Calculations on LaAgAl2Si (I4mm) with r²SCAN yield an E_above_hull of 0.0 meV/atom, an E_coh of 4.22 eV/atom, a N(E_F) of 0.35 per eV per atom, a Sommerfeld parameter γ from the bare DOS at E_F of 4.10 mJ/(mol K²) and a ρ of 5.42 g cm⁻³.